First-principles data

SrRu2S6 [P-31m] was studied in r2SCAN, where its onset of strong absorption (10 per μm) equals 1.038 eV, its reflectance at 589 nm equals 41.02 %, its refractive index at 589 nm equals 3.625, its extinction coefficient at 589 nm equals 1.787, its refractive index at 193 nm equals 1.845 and its extinction coefficient at 193 nm equals 1.384.